BaAu2NbS4 in P1, No. 1
functional: r2SCAN meta-GGA
energy of formation: -1.11 eV per atom

ScMnRuAl in F-43m
functional: r2SCAN meta-GGA
energy of formation: -0.52 eV per atom

Rb6ZnTe4 in P63mc, No. 186
functional: r²SCAN+rVV10
energy of formation: -1.13 eV per atom

Ti2Ru3Ni2Al3 in C2/m, No. 12
functional: r2SCAN meta-GGA
energy of formation: -0.75 eV per atom

La2Ir3CuAl4 in P-4m2, No. 115
functional: r2SCAN meta-GGA
energy of formation: -0.80 eV per atom

Sc3Ir2In3 in P-62m, No. 189
functional: r2SCAN meta-GGA
energy of formation: -0.76 eV per atom

NaN3 in Pa-3, No. 205
functional: r2SCAN meta-GGA
energy of formation: -0.11 eV per atom
experiment: NaN3 (R-3m): formation enthalpy 22 kJ/mol, or 0.057 eV/atom (298 K)

HfVW2 in Cmmm, No. 65
functional: HSE06 hybrid DFT
energy of formation: 0.14 eV per atom

HgWO4 in Pbcn, No. 60
functional: r²SCAN+rVV10
energy of formation: -1.74 eV per atom
experiment: HgWO4 (C2/c): formation enthalpy -937 kJ/mol (298 K)

Y3Pt7Ge2 in Cmmm, No. 65
functional: r2SCAN meta-GGA
energy of formation: -1.10 eV per atom

Th2Tc2Ga in Immm, No. 71
functional: r2SCAN meta-GGA
energy of formation: -0.24 eV per atom

AlB2-type CaSi2
functional: r²SCAN+SOC
energy of formation: -0.34 eV per atom
experiment: CaSi2 (R-3m): formation enthalpy -151.04 kJ/mol

AgSeS in P2/m
functional: r2SCAN meta-GGA
energy of formation: -0.04 eV per atom

TaMoIr2 in I4/mmm, No. 139
functional: r2SCAN meta-GGA
energy of formation: -0.49 eV per atom

MgBe7Si8N16 in P1, No. 1
functional: HSE06 hybrid DFT
energy of formation: -1.28 eV per atom

YAg6Ge2 in P4/mmm, No. 123
functional: r2SCAN meta-GGA
energy of formation: -0.19 eV per atom

PtAu3 in P4/mmm
functional: r2SCAN meta-GGA
energy of formation: 0.02 eV per atom

Lu2O2Se in P63/mmc, No. 194
functional: r²SCAN+D3(BJ)
energy of formation: -3.41 eV per atom

Na3LiFe4O12 in R3, No. 146
functional: r2SCAN meta-GGA
energy of formation: -1.51 eV per atom

SnGe5Si2 in I-4, No. 82
functional: SevenNet-0 (machine-learned potential)
energy of formation: 0.01 eV per atom

Cu2HgSiS4 in Pc, No. 7
functional: HSE06 hybrid DFT
energy of formation: -0.52 eV per atom

VAu2 in Cmcm, No. 63
functional: PET-OMat (a learned potential that was trained on PBE), at its own relaxed structure and not DFT's
remark: in space group I4/mmm
energy of formation: -0.02 eV per atom

Ta2MoIr in P4/mmm, No. 123
functional: r2SCAN meta-GGA
energy of formation: -0.45 eV per atom

Sc3Ga in P63/mmc
functional: r2SCAN meta-GGA
energy of formation: -0.38 eV per atom

BaAu2GaSi in P4/nmm, No. 129
functional: DFT (PBEsol)
energy of formation: -0.57 eV per atom

Y2CuZnAs2O2 in P-4m2, No. 115
functional: MACE-MPA-0 (machine-learned potential)
energy of formation: -1.83 eV per atom

Ac2ReO6 in P21/c, No. 14
functional: r2SCAN meta-GGA
energy of formation: -2.90 eV per atom

ScAlO3 in Pm-3m
functional: DFT-LDA
remark: doubtful: it includes the strain energy of another functional's geometry
energy of formation: -3.26 eV per atom

In2MoO5 in C2/c, No. 15
functional: HSE06 hybrid DFT
energy of formation: -1.65 eV per atom

Ac2CuSnO6 in C2/m, No. 12
functional: r2SCAN meta-GGA
energy of formation: -2.57 eV per atom

Sn3Hg3Se5Te in P4mm
functional: BLYP
remark: doubtful: it includes the strain energy of another functional's geometry
energy of formation: -0.34 eV per atom

InGaPSb in P2221, No. 17
functional: PET-MAD-S 1.6 (machine-learned potential)
energy of formation: -0.25 eV per atom